DFT results

Rb$_2$CeNpO$_6$ (rubidium cerium neptunium oxide) (Fm$\bar{3}$m) by r²SCAN+U → energy above the hull (EAH) 47 meV per atom, ρ 6.56 g/cm3
VCoGe (P63/mmc) by LDA → lowest ω$_{opt}$(Γ) (< 0 if imaginary) 92.58 cm⁻¹
Sr$_2$AsCl (R$\bar{3}$m), (11$\bar{2}$0) slab, 8.9-Å-thick slab by HISS → surface electron affinity (EA) 2.27 eV
CuSbTe$_2$ (Pnma) by r²SCAN+rVV10 → energy above the hull (EAH) 22 meV per atom, E$_{coh}$ 3.07 eV per atom, ρ 6.40 g/cm3, ΔE$_f$ with SOC -0.075 eV per atom
Rb$_2$PtI$_6$ (rubidium platinum iodide) (Fm$\bar{3}$m), n-type conduction by HSE06 + spin-orbit coupling → Seebeck coefficient at 300 K and a carrier concentration of 1e+18 cm⁻³ -447 μV K⁻¹, Seebeck coefficient at 300 K and a carrier concentration of 1e+19 cm⁻³ -254 μV K⁻¹, Seebeck coefficient at 300 K and a carrier concentration of 1e+20 cm⁻³ -94 μV K⁻¹, Seebeck coefficient at 300 K and a carrier concentration of 1e+21 cm⁻³ -22 μV K⁻¹
NpK$_2$GeTe$_4$ (P2/m) by r²SCAN+rVV10 → electron effective mass m* 10.00 m0
Nb2MoAu2 (I4/mmm) by PBEsol → bulk modulus B 214 GPa
CsPdCl$_3$ (cesium palladium chloride) (Ibam) by r²SCAN+rVV10 → mean atomic volume 29.8 Å^3/atom
Cd$_3$W$_2$N$_6$ (cadmium tungsten nitride) (I4/mmm) by PET-MAD-S 1.6 (machine-learned potential) → mean atomic volume 13.1 Å^3/atom
CdI2-type SiS$_2$, biaxially strained by -1.5% in the (0001) plane by HSE06+D3 → lattice constant a 3.208 Å, unit cell dimension c 5.995 Å, ρ 2.865 g/cm3, average nearest-neighbor distance 2.271 Å, min. S–1NN distance 2.271 Å, longest S–neighbour distance in the first coordination sphere 2.271 Å [lab value: unstrained SiS2 (orthorhombic, Ibam): density = 2.04 g/cm³]
vertical MoSSe/MoSi$_2$N$_4$ heterostructure of monolayers by HSE06 with r²SCAN's spin-orbit shift → calculated energy gap of the bottom layer 2.40 eV, calculated energy gap of the top layer 1.94 eV
Sr$_3$PdGa$_{10}$O$_{20}$ (strontium palladium gallium oxide) (C2/m) by r²SCAN → energy above the hull (EAH) 0.0 meV per atom, E$_{coh}$ 4.98 eV per atom, ρ 5.24 g/cm3
Cr$_2$Ta$_4$Ge$_3$C$_3$ (C2/c) by r²SCAN → minimum Cr–C interatomic distance 2.10 Å, minimum Ta–C interatomic distance 2.15 Å, minimum Cr–Ge interatomic distance 2.59 Å
Ga$_7$S$_{10}$ (gallium sulfide) (R32), hole carriers by r²SCAN + spin-orbit coupling (remark: The holes are so heavy that they may hop rather than move in bands, which the calculation assumes) → Seebeck coefficient at 600 K and a carrier concentration of 1e+18 cm⁻³ 767 μV K⁻¹, Seebeck coefficient at 600 K and a carrier concentration of 1e+19 cm⁻³ 568 μV K⁻¹, Seebeck coefficient at 600 K and a carrier concentration of 1e+20 cm⁻³ 370 μV K⁻¹, Seebeck coefficient at 600 K and a carrier concentration of 1e+21 cm⁻³ 174 μV K⁻¹
Au2AgSb (P4/mmm) by HSE06 → calculated SOC-corrected band gap 0.00 eV
Nb2C (P-3m1), +0.8% biaxial strain in the (10-10) plane by r²SCAN → lowest ω$_{opt}$(Γ) (< 0 if imaginary) 150.8 cm⁻¹
AlN (Fm-3m), +1% biaxial strain in the (001) plane, other dimensions held by vdW-DF3-opt1 → strain energy E$_s$ 3.023 meV per atom, mean in-plane stress σ$_∥$ (positive = tensile) 5.789 GPa
Hf6Rh5Pd (Immm) by r²SCAN → unscreened Drude plasma frequency ħω_p 4.72 eV, lowest of the three principal unscreened plasma energies 3.79 eV, energy of the lowest-lying plasmon 12.27 eV, plasmonic figure of merit −ε′/ε″ at 633 nm 0.72, solar-weighted absorptance of an optically thick sample 37 %, visible transmittance T$_{vis}$ at a film thickness of 10 nm 51 %
Zn$_3$WN$_4$ (zinc tungsten nitride) (Pmn2$_1$), hole carriers by HSE06 + spin-orbit coupling → Seebeck coefficient at 900 K and a carrier concentration of 1e+18 cm⁻³ 725 μV K⁻¹, Seebeck coefficient at 900 K and a carrier concentration of 1e+19 cm⁻³ 527 μV K⁻¹, Seebeck coefficient at 900 K and a carrier concentration of 1e+20 cm⁻³ 334 μV K⁻¹, Seebeck coefficient at 900 K and a carrier concentration of 1e+21 cm⁻³ 168 μV K⁻¹
Rb$_2$MnFeCl$_6$ (rubidium manganese iron chloride) (Immm) by r²SCAN+U+rVV10 → zz component of the Rb electric-field-gradient tensor in its principal axis system -0.26 ×10²¹ V/m², EFG asymmetry parameter η at the Rb site 0.34, unsigned quadrupole coupling constant (QCC) of Rb 0.831 MHz, highest-frequency Rb NQR line 0.423 MHz, zz component of the Mn electric-field-gradient tensor in its principal axis system -0.68 ×10²¹ V/m², EFG asymmetry parameter η at the Mn site 0.07
intermetallic LaRhGa$_2$ (Cmmm) by r²SCAN → (ρλ)_max (worst transport axis) 27.2 ×10⁻¹⁶ Ω m²
HfMoZr$_4$N$_6$ (hafnium molybdenum zirconium nitride) (Pm), uniaxial [001] strain of +2.4% by HLE17 → N(E) within ~0.4 eV of E$_F$ 0.357 states/eV per atom
CrB-type YGe (Cmcm) by PBEsol → N(E) within ~0.4 eV of E$_F$ 0.508 states/eV per atom
a-B$_2$O$_3$–GeO$_2$–SiO$_2$–ZnO (40.8 mol% B$_2$O$_3$, 25.4 mol% GeO$_2$, 25.4 mol% SiO$_2$, 8.5 mol% ZnO) by r²SCAN+rVV10 (remark: a learned potential made the glass; the cells have voids; this method failed its lab check; its conductivities tend to be low) → Allen–Feldman thermal conductivity κ$_{AF}$ at T = 100 K 0.291 W/(m K), Allen–Feldman thermal conductivity κ$_{AF}$ at T = 150 K 0.369 W/(m K), Allen–Feldman thermal conductivity κ$_{AF}$ at T = 200 K 0.422 W/(m K), Allen–Feldman thermal conductivity κ$_{AF}$ at T = 250 K 0.462 W/(m K), Allen–Feldman thermal conductivity κ$_{AF}$ at T = 400 K 0.546 W/(m K), Allen–Feldman thermal conductivity κ$_{AF}$ at T = 500 K 0.585 W/(m K)
Ag4Au2Bi3 (C2/m) by r²SCAN → imaginary part of the interband dielectric function at 3 eV 12, imaginary part of the interband dielectric function at 5 eV 4.9
Li2TlPO4 (I-42m) by HSE06+BSE → binding energy of the lowest Q = 0 exciton 0.576 eV, lowest dipole-allowed exciton energy 3.983 eV, RI at 589 nm (incl. excitons) 2.131
SrCa3Te4 (Cmmm), Te vacancy, site 4i at 0 0.25 0 by r²SCAN+rVV10 with HSE06 band edges (remark: further charges may be stable) → zero-phonon energy for electron capture at a centre of charge +2 1.26 eV, E$_{rel}$ (e⁻ capture at q = +2) 0.36 eV, mean phonon energy E$_{ph}$ for capture of an electron by the +2 charge state 19 meV, lower-bound estimate of the Huang–Rhys parameter S for electron trapping in charge state +2 19.3, classical electron capture barrier for charge state +2 0.56 eV, photoluminescence peak energy for radiative recombination of a conduction-band electron with the defect in charge state +2 0.90 eV
Heusler AlMnPd$_2$ by r²SCAN → G-modulus 40.1 GPa, Young's modulus 111 GPa, lateral contraction ratio ν 0.38, ρ 8.41 g/cm3, hydrostatic bulk modulus 155 GPa, elastic anisotropy (universal index) 5.9
AlGaCaSe$_2$S$_2$ (P2$_1$), biaxially strained by +1.6% in the (010) plane by r²SCAN (remark: doubtful: two programs disagree under PBEsol) → min. Ga–1NN distance 2.275 Å
Zr$_5$Si$_3$ (zirconium silicide) (I4/mcm) by r²SCAN → volume-normalised absorption cross-section of a small spherical particle in water over 400–700 nm 13 μm²/μm³, volume-normalised absorption cross-section of a small spherical particle in water over 700–1350 nm 6.5 μm²/μm³
MgAl2HfO6 (R3), on the lattice of MgSc2HfO6 by r²SCAN → lowest ω$_{opt}$(Γ) (< 0 if imaginary) 79.03 cm⁻¹, one-third of the trace of the high-frequency dielectric tensor 3.564, direction-averaged n(0) 1.888, linear birefringence (e-ray index minus o-ray index) -0.027
intermetallic MgTa$_2$Ir$_2$ (P4/mbm), Mössbauer signal from 193Ir nuclei by r²SCAN → Ir Mössbauer shift δ (w.r.t. Ir metal) 1.52 mm/s